DFT results

| crystal | symmetry | functional | result |
|---|---|---|---|
| ZnNa2Ge2S6 | Cc | BEEF-vdW | unit cell volume 1072 Å³; number of formula units Z 4; volume per atom 24.36 Å³ |
| Al2MnV | P4/mmm | DFT-LDA | conventional cell volume 51.62 Å³; number of formula units Z 1; volume per atom 12.90 Å³ |
| ScNi2Al | Fm-3m | r2SCAN meta-GGA | volume of the unit cell (16 atoms) 216.5 Å³; volume per atom 13.53 Å³ |
| rock-salt MgS | Fm-3m | PBE0 | unit cell volume 140.4 Å³; number of formula units Z 4 |
| SiGe5P8 | Cc | r2SCAN meta-GGA | unit cell volume 1213 Å³; number of formula units Z 4; volume per atom 21.65 Å³ |
| Ti3Ta2C2N3 | P-6m2 | MACE-MPA-0 (machine-learned potential) | unit cell volume (Z = 1) 106.2 Å³ |
| In2Pd4Ti3ZrSb2 | C2 | PET-OMat-S (machine-learned potential) | unit-cell volume 489.9 Å³; number of formula units Z 2 |
| MoCsSeO6 | P312 | r2SCAN meta-GGA | unit-cell volume (Z = 1) 153.2 Å³ |
| In3Mg | Pm-3m | r2SCAN meta-GGA | unit-cell volume (Z = 1) 96.91 Å³ |
| Pt | - | DFT-LDA | unit-cell volume (4 atoms) 58.88 Å³; volume per atom 14.72 Å³ |
| PbCl2F | I4/mmm | MS-PBEl | volume of the unit cell 535.4 Å³; number of formula units Z 4 |
| AlGaAgRu | F-43m | r2SCAN+D3(BJ)-ATM | cell volume (Z = 4) 230.5 Å³ |
| MoTaBa2O6 | Fm-3m | r2SCAN+U | unit cell volume 558.0 Å³; number of formula units Z 4 |
| rock salt RbH | - | MACE-MPA-0 (machine-learned potential) | volume of the conventional unit cell (Z = 4) 215.0 Å³ |
| Co10Ni2Pd4N3 | I4/mmm | r2SCAN meta-GGA | unit-cell volume (38 atoms) 420.3 Å³ |
| Ba2TlRbCl6 | R3 | HSE06 hybrid DFT | unit cell volume (hexagonal axes) 1171 Å³; number of atoms in the cell 30 |
| Al3Ga2InPN5 | Cm | PET-MAD-S 1.6 (machine-learned potential) | cell volume V (24 atoms) 310.3 Å³ |
| AlCo2Fe2 | R-3m | EAM (force field) | volume of the conventional unit cell (hexagonal axes) 181.1 Å³; number of atoms in the cell 15 |
| monoclinic HfO2 | - | DFT-LDA | unit-cell volume 132.4 Å³; number of atoms in the cell 12; volume per atom 11.03 Å³ |
| As4S3O | P1 | r2SCAN+D3(BJ) | cell volume 178.5 Å³; number of atoms in the cell 8; volume per atom 22.31 Å³ |
| GaSe | Cm | r2SCAN+D3(BJ) | volume of the conventional unit cell (8 atoms) 196.0 Å³ |
| rutile SnO2 | P42/mnm | r2SCAN meta-GGA | volume of the conventional unit cell (6 atoms) 72.87 Å³ |
| Al2Ga2TeS3Se2 | P1 | HISS | cell volume V 248.1 Å³; number of formula units Z 1 |
| Pd4CoNiIn6 | I4/mmm | DFT (PBEsol) | conventional cell volume 392.4 Å³; number of atoms in the cell 24; volume per atom 16.35 Å³ |
| Al2MoTi3 | Cmmm | r2SCAN meta-GGA | conventional cell volume 383.6 Å³; number of formula units Z 4 |
| AlGa3InP5 | R3m | SevenNet-l3i5 (machine-learned potential) | unit cell volume (hexagonal axes) 655.5 Å³; number of formula units Z 3 |
| H4NI | P4/nmm | SCAN+rVV10 | unit cell volume 157.4 Å³; number of atoms in the cell 12; volume per atom 13.11 Å³ |
| Sb4S2TeSeI4 | Pm | PBE+D4 | unit cell volume 749.7 Å³; number of formula units Z 2; volume per atom 31.24 Å³ |
| SiS2 | I4/mcm | SCAN+rVV10 | unit-cell volume 310.8 Å³; number of atoms in the cell 12 |
| ScTaO4 | I-4m2 | DFT (PBE) | cell volume V (Z = 2) 161.4 Å³; volume per atom 13.45 Å³ |
| Sn3CaSe4 | Pm-3m | r2SCAN meta-GGA | volume of the conventional unit cell (Z = 1) 216.6 Å³ |
| HfSe2Br2 | C2/m | PET-OMAD-S+D3(BJ) (machine-learned potential) | conventional cell volume 488.4 Å³; number of formula units Z 4; volume per atom 24.42 Å³ |